Formula; Space group; Method; Remark; Result
YSc2AlN4; Pmmm; LDA; -; unit-cell volume (8 atoms) 88.69 Å³
AgAlS2; P3m1, trigonal; LDA; -; "volume of the conventional unit cell 70.13 Å³; number of formula units Z 1"
Ni3SiO5; R-3m; r2SCAN+U; -; "volume of the conventional unit cell (hexagonal axes) 2028 Å³; number of formula units Z 24"
Al5Sb4P; Cmc21, orthorhombic; r2SCAN+rVV10; -; "conventional cell volume 1086 Å³; number of atoms in the cell 40; volume per atom 27.15 Å³"
ZnPd(NH3)4(C2O4)2·4H2O; I222, orthorhombic; r2SCAN+rVV10; -; "unit cell volume (Z = 2) 758.5 Å³; volume per atom 9.030 Å³"
TiMo2Si2C5; R3m, rhombohedral; SevenNet-0 (machine-learned potential); -; unit cell volume (hexagonal axes, 30 atoms) 355.4 Å³
GaSc3N4; P-6m2, hexagonal; PET-MAD-S 1.6+D3(BJ) (machine-learned potential); -; "cell volume 101.1 Å³; number of atoms in the cell 8"
Mn4Al4Si3Ge; I4mm; HSE; doubtful; "unit cell volume 373.9 Å³; number of atoms in the cell 24"